formula	space group	functional	remark	result
ZnAs2	I4122	PET-OMat-S (machine-learned potential)	-	unit-cell volume (Z = 4) 267.4 Å³
rhombohedral InTi$_4$Te$_8$	R$\bar{3}$m	r2SCAN+rVV10	-	unit cell volume (hexagonal axes, Z = 3) 1158 Å³; volume per atom 29.69 Å³
monoclinic Ag$_4$ZnS$_3$	P2$_1$	r2SCAN+rVV10	-	unit cell volume 1501 Å³; number of atoms in the cell 80
rhombohedral CsBiCo$_2$O$_6$	R$\bar{3}$	DFT (r2SCAN)	-	volume of the conventional unit cell (hexagonal axes) 499.2 Å³; number of atoms in the cell 30
monoclinic Rh$_3$In$_{11}$	Pm	DFT (r2SCAN)	-	conventional cell volume (14 atoms) 335.7 Å³
tetragonal CsHgF	P4/nmm	hybrid DFT (HSE06)	-	unit cell volume 224.6 Å³; number of atoms in the cell 6
Ba4Ru3O10	Cmce	DFT (r2SCAN)	-	volume of the unit cell 1005 Å³; number of atoms in the cell 68
tetragonal V$_4$CrCN$_4$	I4mm	DFT-PBEsol	-	cell volume V (Z = 2) 170.5 Å³; volume per atom 8.527 Å³
ferroelectric LiNbO$_3$	-	PET-OMat-S (machine-learned potential)	-	cell volume V (hexagonal axes, 30 atoms) 331.7 Å³
tetragonal Ag$_6$CdGa	P4/mmm	DFT-PBEsol	-	volume of the conventional unit cell 134.8 Å³; number of formula units Z 1; volume per atom 16.85 Å³
tetragonal MgLaPtGe$_2$	I$\bar{4}$m2	LDA+U	-	unit cell volume (Z = 2) 191.3 Å³
tetragonal In$_2$Ga$_2$AlP$_5$	I$\bar{4}$m2	GFN1-xTB (tight binding)	-	cell volume V 468.9 Å³; number of atoms in the cell 20
orthorhombic DyLuNi$_2$Ga$_4$	Amm2	DFT-PBEsol	not the ground state	volume of the conventional unit cell (Z = 2) 261.0 Å³; volume per atom 16.31 Å³
trigonal Cs$_2$In$_2$Fe$_2$O$_7$	P$\bar{3}$1m	PBE+U	-	volume of the conventional unit cell (13 atoms) 200.7 Å³
orthorhombic HfV$_2$P	Cmcm	DFT (r2SCAN)	-	volume of the conventional unit cell (Z = 4) 237.1 Å³
tetragonal Sn$_5$SSe$_3$Te	I4mm	DFT (r2SCAN)	-	unit cell volume 567.7 Å³; number of formula units Z 2
8H-ZnS	-	PET-OMat-S (machine-learned potential)	-	cell volume (Z = 8) 323.3 Å³; volume per atom 20.21 Å³
monoclinic V$_3$Sb$_4$	C2/m	r2SCAN+rVV10	-	unit-cell volume (14 atoms) 297.5 Å³; volume per atom 21.25 Å³
Ge2ZrTiO6	P4/mmm	DFT-PBE	-	unit cell volume 129.9 Å³; number of formula units Z 1
orthorhombic BaSrPt$_2$Ge$_6$	Amm2	HSEsol	-	unit cell volume 408.7 Å³; number of atoms in the cell 20
rhombohedral InAuSb$_2$	R3m	DFT-PBE	-	unit cell volume (hexagonal axes) 397.2 Å³; number of atoms in the cell 12
orthorhombic Pb$_2$ZrTiO$_6$	Imm2	DFT-PBEsol	-	cell volume V (20 atoms) 265.6 Å³
double perovskite LiLa$_2$NbO$_6$	-	DFT-PBE	-	unit cell volume 264.2 Å³; number of formula units Z 2; volume per atom 13.21 Å³
trigonal La$_3$In$_5$TaO$_{14}$	P321	DFT (r2SCAN)	-	conventional cell volume 349.4 Å³; number of atoms in the cell 23